Calculated properties

BiLa6Se12 (R-3); HSE; cell volume V (hexagonal axes): 1781 Å³; number of atoms in the cell: 57
BiSbSe3 (Pnma); HSE06+D3; cell volume V (20 atoms): 520.4 Å³; volume per atom: 26.02 Å³
PuU3Tl4Se8 (R-3m); r2SCAN+rVV10; cell volume V (hexagonal axes): 1440 Å³; number of atoms in the cell: 48; volume per atom: 29.99 Å³
CoBaF4 (Cmc2_1); r²SCAN; cell volume V: 355.9 Å³; number of atoms in the cell: 24; volume per atom: 14.83 Å³
SbAlSe3 (R3m); MACE-MPA-0+D3(BJ) (machine-learned potential); cell volume V (hexagonal axes): 351.7 Å³; number of formula units Z: 3
SnAlFe2 (Pmn2_1); r²SCAN; cell volume V (Z = 2): 117.4 Å³
Cs3Pr2SmSe6 (C2/m); r2SCAN+rVV10; cell volume V (24 atoms): 822.0 Å³
FeTlF4 (P4/mmm); r2SCAN+U; cell volume V (6 atoms): 96.30 Å³
1T-NbS2 (P-3m1); r2SCAN+rVV10; cell volume V: 58.57 Å³; number of atoms in the cell: 3
ZnZr6C4 (Cmcm); r²SCAN; cell volume V (Z = 4): 668.8 Å³
Al2AgLiS4 (Pc); r2SCAN+rVV10; cell volume V: 325.1 Å³; number of atoms in the cell: 16; volume per atom: 20.32 Å³
GeTeS (P2_1/c); r2SCAN+rVV10; cell volume V (Z = 4): 357.0 Å³
BSe (R-3m); r2SCAN+D3(BJ); cell volume V (hexagonal axes, Z = 6): 194.0 Å³
In3Pt5 (Cmmm); r²SCAN; cell volume V: 270.2 Å³; number of formula units Z: 2
La2MgCa (Fm-3m); GGA-PBEsol; cell volume V: 528.0 Å³; number of formula units Z: 4
Ni3Ag6Sn2Bi (P3m1); HSE; cell volume V (12 atoms): 209.6 Å³
NiCo2Si6 (P-3m1); PET-OMat-S (machine-learned potential); cell volume V: 116.0 Å³; number of formula units Z: 1
Y2O2Te (I4/mmm); r²SCAN; cell volume V (Z = 2): 192.0 Å³
CdBa2Si2O7 (P-42_1m); r²SCAN; cell volume V (24 atoms): 388.8 Å³
MgScGe (P6_3/mmc); SevenNet-l3i5 (machine-learned potential); cell volume V (6 atoms): 117.5 Å³; volume per atom: 19.58 Å³
SnNa3Sb3Te7 (R3); r2SCAN+rVV10; cell volume V (hexagonal axes, 42 atoms): 1312 Å³
FrICl2 (R-3m); HSE; cell volume V (hexagonal axes, Z = 3): 470.8 Å³
In4Pd3 (C2/m); SevenNet-0 (machine-learned potential); cell volume V (14 atoms): 301.2 Å³
AmAt2·2H2O (C2/c); r²SCAN; cell volume V: 656.3 Å³; number of atoms in the cell: 36